First-principles data

| Compound | Symmetry | Functional | Result |
|---|---|---|---|
| Nb5Rh2Pt | Pmm2 | DFT (PBE) | volume of the unit cell (Z = 1) 134.2 Å³; volume per atom 16.77 Å³ |
| NbSF2 | P4/mmm | SCAN | unit cell volume 79.38 Å³; number of atoms in the cell 4 |